Compound  Symmetry  Functional  Result
Al16Li16S2Se37Zn8  P1, No. 1  r2SCAN+rVV10  unit cell volume (Z = 1) 1792 Å³
α-ferric oxide  R-3c, No. 167  r²SCAN  unit cell volume (hexagonal axes, 30 atoms) 302.1 Å³
AgAlAu2  Immm, No. 71  HSE06  unit cell volume 134.9 Å³; number of formula units Z 2
NTi4  Pm-3m, No. 221  LAK  unit cell volume 74.64 Å³; number of atoms in the cell 5
AuMgPd2  P4_2/mmc, No. 131  r²SCAN  unit cell volume (16 atoms) 254.9 Å³; volume per atom 15.93 Å³
PtSe4Sn  C2/m, No. 12  PBE+D3(BJ)  unit cell volume 274.7 Å³; number of atoms in the cell 12
HfN4Zr3  Pmm2, No. 25  GGA-PBEsol  unit cell volume 93.54 Å³; number of formula units Z 1
Ag2Hg4Pd3  Fmm2, No. 42  r²SCAN  unit cell volume 658.6 Å³; number of formula units Z 4
BePbSTe  R3m, No. 160  rev-vdW-DF2  unit cell volume (hexagonal axes) 277.4 Å³; number of formula units Z 3
omega-phase zirconium  -  r²SCAN  unit cell volume 69.42 Å³; number of atoms in the cell 3
PtSnTe8Ti2  P2/m, No. 10  r2SCAN+D3(BJ)  unit cell volume 345.1 Å³; number of atoms in the cell 12; volume per atom 28.76 Å³
C3Si5  Pm  GGA-PBEsol  unit cell volume (8 atoms) 99.71 Å³
SeTe7W4  P3m1, No. 156  rev-vdW-DF2  unit cell volume 297.8 Å³; number of formula units Z 1; volume per atom 24.81 Å³
orthorhombic La-123  -  r²SCAN  unit cell volume (Z = 1) 179.1 Å³; volume per atom 13.78 Å³
VSnSe2S2  P3m1  rev-vdW-DF2  unit cell volume (Z = 1) 130.7 Å³; volume per atom 21.79 Å³
Fe3O4 (iron(II,III) oxide)  P2/m, No. 10  r2SCAN+U  unit cell volume 306.9 Å³; number of formula units Z 4; volume per atom 10.96 Å³
HgOScSe  C2/m, No. 12  TM  unit cell volume (Z = 4) 297.1 Å³
NiAs-type CuSn  -  PBE+D3(BJ)  unit cell volume (Z = 2) 75.98 Å³
N2Ti3Zr  Amm2, No. 38  r²SCAN  unit cell volume (12 atoms) 158.8 Å³
AlAu3Ga2Se6  C2/m, No. 12  rMS-RPBEl  unit cell volume 576.8 Å³; number of atoms in the cell 24
Mg4RbSb4Y  P2/m, No. 10  SevenNet-l3i5 (machine-learned potential)  unit cell volume (Z = 1) 303.6 Å³
TiZrSi2  C2/m  PET-MAD-S 1.6 (machine-learned potential)  unit cell volume 130.8 Å³; number of formula units Z 2
Cl4I5Sb  P1, No. 1  optB86b-vdW  unit cell volume (Z = 1) 360.0 Å³
CdHgS5Zn3  R3m, No. 160  Stillinger-Weber (force field)  unit cell volume (hexagonal axes) 652.2 Å³; number of atoms in the cell 30; volume per atom 21.74 Å³